First-principles data

- KCuO2 (010)/trigonal La2O3 (0001) interface: r2SCAN+rVV10 ideal work of separation (W_sep) 0.203 J m⁻², closest atomic contact across the interface 2.69 Å, interface dipole -0.896 eV
- LaRh2 (111)/Si2N2O (110) interface: r2SCAN+rVV10 (remark: this method failed a lab check: work of separation) ideal work of separation (W_sep) 2.96 J m⁻²
- Fm-3m K2S(111) on P63/mmc MoSe2(0001): r2SCAN+rVV10 ideal work of separation (W_sep) 0.250 J m⁻², closest atomic contact across the interface 3.27 Å, interface dipole -1.28 eV
- β-gallia-structured Al2O3 (100) covered by La (111): r2SCAN+rVV10 (remark: this method failed its lab check) separation work 0.76 J m⁻², interfacial work of adhesion (bounded above by 2γ of the metal) 0.76 J m⁻², Young contact angle θY 96 degrees
- Ir2Si (001)/Sr2Ge (001) interface: r2SCAN+rVV10 (remark: this method failed a lab check: work of separation) ideal work of separation (W_sep) 2.26 J m⁻²
- CaGa2As2 (11-20)/InP (110) interface: r2SCAN+rVV10 ideal work of separation (W_sep) 0.975 J m⁻², closest atomic contact across the interface 2.32 Å, interface dipole -0.737 eV
- TaB2 (10-11)/HgIn (01-12) interface: r2SCAN+rVV10 ideal work of separation (W_sep) 1.45 J m⁻², closest atomic contact across the interface 2.37 Å, work function of TaB2 minus that of HgIn 0.45 eV
- ThN (100)/Cu2ZnSnS4 (100) interface: r2SCAN+rVV10 (remark: this method failed a lab check: work of separation) ideal work of separation (W_sep) 1.99 J m⁻²
- P63/mmc Ru(10-10) on R-3m CuAlO2(01-12): r2SCAN+rVV10 (remark: this method failed a lab check: work of separation) ideal work of separation (W_sep) 1.63 J m⁻²
- R-3m Bi2GeTe4(0001) on P3121 Te(10-10): r2SCAN+rVV10 ideal work of separation (W_sep) 0.24 J m⁻², closest atomic contact across the interface 3.51 Å
- Pr (0001)/body-centered cubic W (100) interface: r2SCAN+rVV10 ideal work of separation (W_sep) 3.45 J m⁻², closest atomic contact across the interface 2.91 Å, work function of Pr minus that of W -1.07 eV
- Ga2AsP (112) [zincblende (110)]/ZnGeP2 (110) interface, lattice match 3: r2SCAN+rVV10 ideal work of adhesion 1.94 J m⁻², minimum atom–atom separation across the interface 2.32 Å, interface dipole -0.13 eV
- LaSeF (10-10)/Sb2Se3 (100) interface: r2SCAN+rVV10 ideal work of separation (W_sep) 0.199 J m⁻², closest atomic contact across the interface 2.71 Å, interface dipole 0.178 eV
- AlF3 (11-20)/monoclinic HfO2 (10-1) interface: r2SCAN+rVV10 ideal work of separation (W_sep) 1.74 J m⁻², closest atomic contact across the interface 1.78 Å, interface dipole 2.03 eV
- BP (111)B/WSe2 (0001) interface: r2SCAN+rVV10 ideal work of separation (W_sep) 0.435 J m⁻², closest atomic contact across the interface 3.45 Å, interface dipole 0.599 eV
- W2C (101) covered by RuAl (110): r2SCAN+rVV10 separation work 4.07 J m⁻², interfacial work of adhesion (bounded above by 2γ of the metal) 4.07 J m⁻², Young contact angle θY 59.6 degrees, separation between the metal and substrate slabs 1.94 Å
- P63/mmc Re(10-10) on F-43m BP(110), fit 2: r2SCAN+rVV10 (remark: this method failed a lab check: work of separation) ideal work of separation (W_sep) 3.66 J m⁻²
- YAg (110)/NdHg (110) interface: r2SCAN+rVV10 ideal work of separation (W_sep) 1.85 J m⁻², closest atomic contact across the interface 2.88 Å, work function of YAg minus that of NdHg -0.0360 eV
- SrTiO3 (100)/ScPtSb (100) interface, lattice match 2: r2SCAN+rVV10 ideal work of separation (W_sep) 1.21 J m⁻², closest atomic contact across the interface 2.07 Å, interface dipole -0.465 eV
- TiSb2 (101)/In2O3 (110) interface: r2SCAN+rVV10 (remark: this method failed a lab check: work of separation) ideal work of separation (W_sep) 1.48 J m⁻²
- I-42d AgAlTe2(103) on I-42d AgInSe2(103), fit 3: r2SCAN+rVV10 ideal work of adhesion 1.24 J m⁻², minimum atom–atom separation across the interface 2.39 Å, interface dipole 0.24 eV
- Pt(001) on GaN(11−20) (wurtzite structure): r2SCAN+rVV10 (remark: this method failed its lab check) separation work 2.63 J m⁻², interfacial work of adhesion (bounded above by 2γ of the metal) 2.63 J m⁻², Young contact angle θY 87 degrees
- P4/mbm Hf3Si2(100) on P42/mnm MgF2(110): r2SCAN+rVV10 (remark: this method failed a lab check: work of separation) ideal work of separation (W_sep) 0.817 J m⁻²
- PrH2 (111)/Sr2ZnN2 (110) interface: r2SCAN+rVV10 (remark: this method failed a lab check: work of separation) ideal work of separation (W_sep) 0.905 J m⁻²